DFT results

formula  space group  method  result
AcGa2BO6  C2/c  r2SCAN  volume of the unit cell 520.0 Å³; number of atoms in the cell 40
Zr₄Ir₂Co  No. 166  PET-OMat-S (machine-learned potential)  volume of the unit cell (hexagonal axes, 21 atoms) 405.6 Å³; volume per atom 19.32 Å³
In₅N₄As  No. 160  vdW-DF-cx  volume of the unit cell (hexagonal axes, 30 atoms) 544.8 Å³
ordered Sn₀.₅Ge₂.₅N₄  No. 6  PBEsol  volume of the unit cell 182.3 Å³; number of atoms in the cell 14
MgZn₂CdTe₄  No. 6  revPBE0  volume of the unit cell 258.2 Å³; number of formula units Z 1
NbMoIr₆  No. 187  LAK  volume of the unit cell (8 atoms) 120.4 Å³
Ti₄Co₈Ga₃Ge  No. 166  r2SCAN  volume of the unit cell (hexagonal axes) 588.5 Å³; number of formula units Z 3
Cu₃P  No. 221  LDA  volume of the unit cell (Z = 1) 78.18 Å³; volume per atom 19.54 Å³
BaRh₄As₁₂  No. 204  r2SCAN  volume of the unit cell (Z = 2) 642.3 Å³
Ba₃MgTa₂Se₉  No. 164  MACE-MPA-0 (machine-learned potential)  volume of the unit cell (Z = 1) 413.0 Å³; volume per atom 27.53 Å³
HfTi6In  Amm2  r2SCAN  volume of the unit cell (Z = 2) 296.3 Å³
K₃Ni₃Ta₃SiO₁₇  No. 156  r2SCAN  volume of the unit cell 288.9 Å³; number of formula units Z 1
ordered AlAs₀.₅P₀.₅  No. 115  PBEsol  volume of the unit cell (4 atoms) 86.49 Å³; volume per atom 21.62 Å³
SrAgIn₂Sn  No. 107  LDA  volume of the unit cell (Z = 2) 253.1 Å³
Ba3AlO5  I4/mcm  r2SCAN  volume of the unit cell 609.5 Å³; number of atoms in the cell 36; volume per atom 16.93 Å³
AgSb₃  No. 166  PBEsol  volume of the unit cell (hexagonal axes, Z = 3) 305.9 Å³
CaAlSiH  No. 156  r2SCAN+rVV10  volume of the unit cell 69.04 Å³; number of atoms in the cell 4; volume per atom 17.26 Å³
Ba₂LuBiO₆  No. 148  PBEsol+D3(BJ)  volume of the unit cell (hexagonal axes) 455.9 Å³; number of atoms in the cell 30; volume per atom 15.20 Å³
BeUO₄  No. 63  r2SCAN+rVV10  volume of the unit cell 285.4 Å³; number of atoms in the cell 24
HgC₂H₆  No. 58  r2SCAN+D4  volume of the unit cell (18 atoms) 196.2 Å³
HfS₂  No. 166  SevenNet-l3i5+D3(BJ) (machine-learned potential)  volume of the unit cell (hexagonal axes, 9 atoms) 198.6 Å³
CoNi₄Si₁₀  No. 12  PBE  volume of the unit cell (30 atoms) 397.5 Å³
CdIn3GeN5  P21  r2SCAN  volume of the unit cell 583.2 Å³; number of formula units Z 4
Co21Ge2C6  Fm-3m  PBEsol  volume of the unit cell 1058 Å³; number of atoms in the cell 116